DFT results

DFT (r2SCAN) predicts that the (11-23) surface of Sr3BiO6 (R-3) (ending in O over Bi and, on the other side, ending in 2 O over SrO) has a mean surface energy of 0.55 J/m² and a mean tensile surface stress averaged over directions of 0.3 N/m.

DFT (r2SCAN) predicts that monoclinic HgCu2GeTeS3 (110) (Cm, No. 8) (outermost layer half a plane of Hg, subsurface Te and, on the other side, outermost layer half a plane of Hg, subsurface S) has a mean surface energy of 0.34 J/m² and a mean tensile surface stress averaged over directions of 0.5 N/m.